Within LAK, tetragonal HgNaCsSe₂ [No. 119] is found to have a unit cell volume of 319.7 Å³, a number of formula units Z of 2 and a volume per atom of 31.97 Å³.
monoclinic HfSc₂MgN₄ [No. 10] was studied in HSE06, where its cell volume (8 atoms) equals 89.46 Å³.
chalcopyrite copper gallium ditelluride [No. 122] was studied in GGA-PBEsol, where its unit-cell volume equals 428.9 Å³ and its number of atoms in the cell equals 16.
rhombohedral Gd₃NaAs₂S₂ [No. 166] was studied in r2SCAN+rVV10, where its unit cell volume (hexagonal axes) equals 577.7 Å³, its number of atoms in the cell equals 24 and its volume per atom equals 24.07 Å³.
Within r²SCAN, Sc4Ru3Co [I4/mmm] is found to have a unit cell volume (Z = 2) of 255.4 Å³.
Within r²SCAN, MoMnNi14 [P4/mmm] is found to have a volume of the unit cell (16 atoms) of 175.7 Å³ and a volume per atom of 10.98 Å³.
Within r²SCAN, trigonal InCdAu₁₃Ni₂Mg [No. 143] is found to have a unit cell volume of 306.4 Å³ and a number of atoms in the cell of 18.
Within MACE-MPA-0 (machine-learned potential), tetragonal Re₂K₃OBr₁₀ [No. 139] is found to have a unit cell volume (32 atoms) of 1069 Å³.
Within MACE-MPA-0 (machine-learned potential), CoAg6 [R-3m] is found to have a cell volume V (hexagonal axes, 21 atoms) of 358.6 Å³ and a volume per atom of 17.07 Å³.
Within rev-vdW-DF2, monoclinic diarsenic triselenide [No. 12] is found to have a unit cell volume of 479.7 Å³ and a number of formula units Z of 4.
D022-Ga₃Ti was studied in r²SCAN, where its cell volume equals 123.5 Å³, its number of atoms in the cell equals 8 and its volume per atom equals 15.44 Å³.
monoclinic Zn₂CdCa₃N₂As₂ [No. 6] was studied in r²SCAN, where its unit cell volume equals 188.5 Å³, its number of atoms in the cell equals 10 and its volume per atom equals 18.85 Å³.
tetragonal CuRhHf₄ [No. 123] was studied in PET-OMAD-S (machine-learned potential), where its cell volume V (6 atoms) equals 109.4 Å³.
Within r²SCAN, rhombohedral Pt₃ZnMgSi [No. 160] is found to have a cell volume (hexagonal axes) of 282.7 Å³ and a number of formula units Z of 3.
Within GGA-PBE, Y2ZnO4 [R3m] is found to have a cell volume V (hexagonal axes, Z = 3) of 309.9 Å³ and a volume per atom of 14.76 Å³.
Within GGA-PBE, orthorhombic PdPtTi₂Si₂ [No. 31] is found to have a cell volume V of 179.4 Å³ and a number of formula units Z of 2.